Calculated properties

## Zr2TiNiPd3As4 in #6
DFT-r2SCAN results
E_above_hull: 19 meV/atom
cohesion energy: 4.90 eV atom⁻¹
Fermi-level density of states: 0.12 per eV per atom
γ_band: 3.1 mJ/(mol K²)
crystal density: 7.98 g/cm³

## Y4NiPd in #15
DFT-r2SCAN results
E_above_hull: 75 meV/atom
cohesion energy: 4.58 eV atom⁻¹
Fermi-level density of states: 1.05 per eV per atom
γ_band: 14.88 mJ/(mol K²)
crystal density: 5.64 g/cm³

## Ca2NiAgN in #123
DFT-r2SCAN results
E_above_hull: 35 meV/atom
cohesion energy: 3.84 eV atom⁻¹
Fermi-level density of states: 0.38 per eV per atom
γ_band: 4.45 mJ/(mol K²)
crystal density: 4.77 g/cm³

## AgZn4 in Immm
DFT-r2SCAN results
E_above_hull: 39 meV/atom
cohesion energy: 1.75 eV atom⁻¹
Fermi-level density of states: 0.25 per eV per atom
γ_band: 2.90 mJ/(mol K²)
crystal density: 8.28 g/cm³

## Ta5W4Al in #123
DFT-r2SCAN results
E_above_hull: 40 meV/atom
cohesion energy: 7.66 eV atom⁻¹
Fermi-level density of states: 0.50 per eV per atom
γ_band: 11.7 mJ/(mol K²)
crystal density: 16.49 g/cm³
E_form (SOC): -0.132 eV atom⁻¹

## Ti4TaRu in #12
DFT-r2SCAN results
E_above_hull: 32 meV/atom
cohesion energy: 5.76 eV atom⁻¹
Fermi-level density of states: 1.07 per eV per atom
γ_band: 15.18 mJ/(mol K²)
crystal density: 8.04 g/cm³
E_form (SOC): -0.262 eV atom⁻¹

## BaYCo4P4 in #123
DFT-r2SCAN results
E_above_hull: 15 meV/atom
cohesion energy: 4.79 eV atom⁻¹
Fermi-level density of states: 0.45 per eV per atom
γ_band: 10.5 mJ/(mol K²)
crystal density: 6.12 g/cm³

## Rh2Zn3Ga2 in C2/m
DFT-r2SCAN results
E_above_hull: 37 meV/atom
cohesion energy: 3.43 eV atom⁻¹
Fermi-level density of states: 0.26 per eV per atom
γ_band: 4.27 mJ/(mol K²)
crystal density: 9.34 g/cm³

## Y2Mn3RuSi4 in #115
DFT-r2SCAN results
E_above_hull: 0.0 meV/atom
cohesion energy: 5.03 eV atom⁻¹
Fermi-level density of states: 0.32 per eV per atom
γ_band: 7.6 mJ/(mol K²)
crystal density: 5.58 g/cm³

## Mg4Ag5Ga2 in P2/m
DFT-r2SCAN results
E_above_hull: 50 meV/atom
cohesion energy: 2.56 eV atom⁻¹
Fermi-level density of states: 0.26 per eV per atom
γ_band: 6.8 mJ/(mol K²)
crystal density: 6.45 g/cm³

## LaZnGa3 in #107
DFT-r2SCAN results
E_above_hull: 0.0 meV/atom
cohesion energy: 3.37 eV atom⁻¹
Fermi-level density of states: 0.25 per eV per atom
γ_band: 2.90 mJ/(mol K²)
crystal density: 6.92 g/cm³

## Ti2CuSn in #123
DFT-r2SCAN results
E_above_hull: 36 meV/atom
cohesion energy: 4.41 eV atom⁻¹
Fermi-level density of states: 0.28 per eV per atom
γ_band: 2.64 mJ/(mol K²)
crystal density: 6.92 g/cm³
E_form (SOC): -0.283 eV atom⁻¹

## ScIrCuAl in #216
DFT-r2SCAN results
E_above_hull: 70 meV/atom
cohesion energy: 5.38 eV atom⁻¹
Fermi-level density of states: 0.53 per eV per atom
γ_band: 5.00 mJ/(mol K²)
crystal density: 9.12 g/cm³
E_form (SOC): -0.715 eV atom⁻¹

## Cu4Au3 in #139
DFT-r2SCAN results
E_above_hull: 31 meV/atom
cohesion energy: 3.71 eV atom⁻¹
Fermi-level density of states: 0.28 per eV per atom
γ_band: 4.62 mJ/(mol K²)
crystal density: 14.21 g/cm³
E_form (SOC): -0.025 eV atom⁻¹

## Th4Si3S in I4/mmm
DFT-r2SCAN results
E_above_hull: 0.0 meV/atom
cohesion energy: 6.19 eV atom⁻¹
Fermi-level density of states: 0.41 per eV per atom
γ_band: 7.68 mJ/(mol K²)
crystal density: 8.10 g/cm³
E_form (SOC): -1.108 eV atom⁻¹

## Mg2In2Sn3 in Cmmm
DFT-r2SCAN results
E_above_hull: 144 meV/atom
cohesion energy: 2.54 eV atom⁻¹
Fermi-level density of states: 0.43 per eV per atom
γ_band: 7.00 mJ/(mol K²)
crystal density: 6.00 g/cm³
E_form (SOC): 0.033 eV atom⁻¹